| compound | symmetry | system | method | remark | result |
|---|---|---|---|---|---|
| orthorhombic KPtUS3 | No. 63 | - | DFT (r2SCAN) | - | unscreened plasma frequency 1.70 eV; Fermi velocity vF (rms) 2.47 ×10⁵ m/s; bulk resistivity × electron mean free path 43.9 ×10⁻¹⁶ Ω m²; lowest free-carrier plasma energy 0.06 eV; max. plasma freq. 2.57 eV; figure of merit ρλ along the optimal transport axis 19.3 ×10⁻¹⁶ Ω m² |
| monoclinic NiBi2 | No. 12 | - | DFT-PBEsol | - | atomic volume 23.0 A^3/atom |
| tetragonal BaPt2ZnIn | No. 119 | - | DFT (r2SCAN) | - | wavelength at the reflectance minimum 550 nm; R at the reflectance dip 43 % |
| BaSr3Cu | Pm-3m | - | DFT (r2SCAN) | - | absorption cross section per unit volume of a small sphere in water from 400 to 700 nm 50 μm²/μm³; absorption cross section per unit volume of a small sphere in water from 700 to 1350 nm 8.5 μm²/μm³ |
| tetragonal TiMoNi | No. 107 | - | DFT-PBEsol | - | Debye temperature ΘD from the average sound velocity 316.6 K |
| rhombohedral Mg2Ni3Ga(10-11) surface | No. 166 | top layer a half-occupied layer of Ni, then Mg | DFT (r2SCAN) | - | electron work function 3.45 eV |
| tetragonal GdCo2Ge2 | No. 139 | - | DFT (r2SCAN) | - | calculated E_gap 0.00 eV |
| monoclinic TbErW2N6 | No. 15 | - | DFT (r2SCAN) | - | valence-band separation Ev1 − Ev2 0.13 eV |
| trigonal Sc2Sn3N4 | No. 156 | - | r2SCAN+rVV10 | - | E_f -0.96 eV per atom |
| hexagonal ScZrSnN | No. 187 | - | MACE-MPA-0 (machine-learned potential) | - | single-crystal elastic constant C44 76.80 GPa; Poisson's ratio νH in the Hill approximation 0.263; vL (polycrystal) 5.976 km s⁻¹; vt (polycrystal) 3.390 km s⁻¹; Debye temperature ΘD from the average sound velocity 434.0 K |
| orthorhombic La3NiRh2In2Sn | No. 38 | - | DFT (r2SCAN) | - | average Bader charge of La 1.38 e; average Bader charge of Ni -0.75 e; average Bader charge of Rh -1.32 e; average Bader charge of In -0.19 e; average Bader charge of Sn -0.37 e |
| NiAu2(CN)8·8H2O | P-1 | - | r2SCAN+rVV10 | - | elastic constant C24 2.3 GPa; elastic constant C25 -1.1 GPa; elastic constant C26 2.3 GPa; elastic constant C34 -1.7 GPa; elastic constant C35 18.6 GPa; elastic constant C36 -0.6 GPa |
| triclinic C15H26O3S | No. 1 | - | r2SCAN+rVV10 | - | modulus of elasticity in shear 6.4 GPa; elastic modulus 16.2 GPa; Poisson's ratio 0.27; theoretical density 1.34 g/cc; bulk modulus B 11.5 GPa; universal anisotropy index A^U 2.6 |
| cubic Lu2Ti2O7(100) with a tetragonal Ta4N5(001) overlayer | - | - | r2SCAN+rVV10 | - | shortest nearest-neighbour distance across the interface 1.91 Å; interface dipole potential -3.11 eV |
| tetragonal Ta4W3Cr | No. 123 | - | DFT (r2SCAN) | - | magnetisation μ0M 0.063 T; degree of spin polarisation at the Fermi energy -23 % |
| Ca2AgBiS4 | Fmm2 | Ca on Bi's site | r2SCAN with HSE06 band edges | further charges may be stable | number of unpaired electrons in the 0 charge state 1; number of unpaired electrons in the -1 charge state 0.00 |
| cubic TiTc3O12 | No. 229 | - | PBEsol+DMFT at 600 K | - | share of the density of states projected onto magnetic ions at the poorer gap edge in dynamical mean-field theory (0 if there is no gap or a wide band sets it) 0.00 % |
| BaNd2CoS5 | I4/mcm | - | DFT (r2SCAN) | - | root-mean-square displacement of Ba along one axis at 298 K 0.109 Å; root-mean-square displacement of Nd along one axis at 298 K 0.084 Å; root-mean-square displacement of Co along one axis at 298 K 0.089 Å; root-mean-square displacement of S along one axis at 298 K 0.101 Å |
| rhombohedral PdPt4Te8 | No. 166 | - | r2SCAN+rVV10 | - | ε″ (interband, 0.5 eV) 39; ε″ (interband, 0.75 eV) 23; ε″ (interband, 1 eV) 28; ε″ (interband, 1.25 eV) 31; ε″ (interband, 1.5 eV) 30; ε″ (interband, 2 eV) 19 |
| tetragonal Ta2FeCoRh2Zn2 | No. 115 | - | DFT (r2SCAN) | - | Ta 5d orbital occupancy per atom 4.1; Ta 5d-band center vs. EF (occupied states) -3.00 eV; Fe 3d orbital occupancy per atom 7.0; Fe 3d-band center vs. EF (occupied states) -1.74 eV; Co 3d orbital occupancy per atom 7.9; Co 3d-band center vs. EF (occupied states) -2.20 eV |
| rhombohedral Bi8Te9 | No. 166 | - | r2SCAN+rVV10 | - | g(EF) 0.014 per eV per atom |
| tetragonal GeO2(100) with an orthorhombic Sr2SnS4(100) overlayer | - | - | r2SCAN+rVV10 | - | W_sep 0.31 J m⁻²; shortest nearest-neighbour distance across the interface 2.62 Å; interface dipole potential -0.67 eV |
| orthorhombic FePtNi4 | No. 65 | +4.5% equibiaxial strain in (100) | SevenNet-0 (machine-learned potential) | - | strain energy 17.62 meV atom⁻¹; mean in-plane stress (negative in compression) 4.614 GPa |
| orthorhombic Sc6PdGa2 | No. 71 | - | DFT (r2SCAN) | - | paramagnetic Curie temperature θp 23 K |